Task: estimate the HSE06 result for a (101)-oriented tetragonal Al2BiSb surface in I-42d, tetragonal (a half layer of Bi termination above Al, from the bulk band edges).
Answer: surface ionization energy 4.6 eV

Q: What does r²SCAN give for a (010)-oriented orthorhombic ZnAl4P2Se4 surface in C222, orthorhombic (remark: may be polar)?
A: The surface energy γ is 0.9 J/m².

Q: What does LDA give for ScZn2SbO6 in R3 (+2.4% uniaxial strain along [0001])?
A: The calculated bandgap is 2.4 eV.

Q: What does r²SCAN give for tetragonal Hf2MoZn in P4/mmm, tetragonal?
A: The magnitude of CQ(Mo) is 5.28 MHz, the highest zero-field quadrupole resonance frequency of the Mo nuclei is 1.58 MHz, the electric field gradient (EFG) Vzz at zinc nuclei is -2.12 ×10²¹ V/m², the ηQ(Zn) is 0.00, the magnitude of CQ(Zn) is 6.26 MHz and the highest zero-field quadrupole resonance frequency of the Zn nuclei is 1.88 MHz.

Task: estimate the r²SCAN result for cubic KLi4Cu3F12 in Im-3, cubic.
Answer: 400–700 nm absorption cross section per volume of a sphere in water in the small-particle limit 2.3 μm²/μm³ and 700–1350 nm absorption cross section per volume of a sphere in water in the small-particle limit 0.51 μm²/μm³

Q: What does r2SCAN+rVV10 give for monoclinic Bi3ScSe6 in P21/m, monoclinic?
A: The elastic constant C11 is 73.8 GPa, the elastic constant C12 is 29.1 GPa, the elastic constant C13 is 33.5 GPa, the elastic constant C22 is 84.0 GPa, the elastic constant C23 is 21.6 GPa and the elastic constant C33 is 49.2 GPa.

Q: What does PET-MAD-S 1.6 (machine-learned potential) give for NbMo2WIr8Al4 in I4/mmm?
A: The bulk modulus is 219 GPa.

Q: What does MACE-MPA-0 (machine-learned potential) give for rhombohedral BaSrLaRuO6 in R3, rhombohedral (+3% [11-20] uniaxial strain, lateral dimensions fixed) (remark: not the ground state)?
A: The frequency of the lowest Γ-point optical mode (negative values denote imaginary frequencies) is 81.91 cm^-1.

Task: estimate the r²SCAN result for Sc6Sn2CN in P4/mmm.
Answer: per-atom electron population of the occupied C(2p) states 3.5, EF-referenced center of mass of the occupied C 2p partial DOS -3.01 eV, per-atom electron population of the occupied N(2p) states 4.3 and EF-referenced center of mass of the occupied N 2p partial DOS -4.68 eV

Q: What does r²SCAN give for monoclinic Y2Sc2BCl5 in C2/m, monoclinic?
A: The shortest Sc–B distance is 2.32 Å, the shortest Y–B distance is 2.53 Å, the shortest Sc–Cl distance is 2.60 Å and the shortest Y–Cl distance is 2.74 Å.

Q: What does MACE-MPA-0 (machine-learned potential) give for tetragonal Ta2RuNiSn2 in I-42d, tetragonal?
A: The polycrystalline shear modulus in the Voigt-Reuss-Hill approximation is 56.47 GPa, the modulus of elasticity (Hill average) is 153.7 GPa, the second-order elastic constant C11 is 275.9 GPa, the second-order elastic constant C12 is 145.3 GPa, the second-order elastic constant C13 is 136.2 GPa and the second-order elastic constant C33 is 272.4 GPa.

Task: estimate the r²SCAN result for trigonal SrAl2Si2O8 in P-3c1, trigonal (300 K).
Answer: lattice thermal conductivity 6.5 W m-1 K-1, κL (isotopically pure) 6.5 W m-1 K-1, κ_lat (grain size 100 nm) 5.0 W m-1 K-1, lattice contribution to the thermal diffusivity 3.3 mm²/s, CV per unit volume 1.96 MJ/(m³ K) and heat-capacity-weighted mean anharmonic linewidth relative to frequency (%) 1.2

Task: estimate the DD-RSH-CAM with spin-orbit coupling result for Rh2O3 in R-3c.
Answer: calculated lowest direct band-to-band transition energy minus band gap in DD-RSH-CAM 0.18 eV

Task: estimate the r²SCAN result for a (121)-oriented perovskite PrScO3 surface (remark: 4f levels left out).
Answer: surface ionization energy 6.1 eV

Task: estimate the GGA-PBEsol result for a (010)-oriented monoclinic Ti6C5O surface in C2/m, monoclinic (thickness t = 9.1 Å).
Answer: D(E) averaged from about 0.2 eV below to about 0.2 eV above EF 0.480 states/eV per atom

Q: What does r2SCAN+rVV10 give for monoclinic CaC2O4·H2O in P21/c, monoclinic?
A: The average volume of calcium atoms by Bader partitioning is 11.4 Å^3, the average volume of hydrogen atoms by Bader partitioning is 1.8 Å^3, the average volume of carbon atoms by Bader partitioning is 5.2 Å^3 and the average volume of oxygen atoms by Bader partitioning is 16.1 Å^3.

Q: What does r²SCAN give for monoclinic BiNbO4 in C2/c, monoclinic?
A: The median photon energy of the optical transitions is 6.616 eV.

Q: What does r2SCAN+rVV10 with HSE06 band edges give for P-62m SrP(10-10) on I41/amd Mg2NF(101)?
A: The barrier height for holes going from the film to the substrate is 1.54 eV and the barrier height for electrons going from the substrate to the film is -1.00 eV.

Q: What does r²SCAN give for orthorhombic Mg5NiPt6 in Immm, orthorhombic?
A: The elastic constant C11 is 224 GPa, the elastic constant C12 is 131 GPa, the elastic constant C13 is 99.1 GPa, the elastic constant C22 is 179 GPa, the elastic constant C23 is 127 GPa and the elastic constant C33 is 224 GPa.

Task: estimate the r²SCAN result for tetragonal V4W3Fe in P4/mmm, tetragonal.
Answer: calculated band gap with SOC 0.00 eV

Task: estimate the r²SCAN result for monoclinic Ba3Mg4In2 in C2/m, monoclinic.
Answer: real part ε1 of the complex permittivity for 633 nm light -4.6 and imaginary part of the dielectric function at 633 nm 11

Task: estimate the r²SCAN result for tetragonal FeRu5Al4 in P4/mmm, tetragonal.
Answer: max. atomic-sphere spin moment ms 3.07 μ_B

Task: estimate the r²SCAN result for Sc2O2S in P-3m1.
Answer: elastic constant C11 247 GPa, elastic constant C12 104 GPa, elastic constant C13 97.4 GPa, elastic constant C33 252 GPa, elastic constant C44 96.8 GPa and elastic constant C14 19.1 GPa

Task: estimate the r2SCAN+rVV10 shifted to the HSE06 gap result for orthorhombic RbK2AlAs2 in Ibam, orthorhombic.
Answer: refractive index n along [100] at λ = 589 nm 3.00, index of refraction for b-polarized light (589 nm) 2.94 and nc(589 nm) 2.87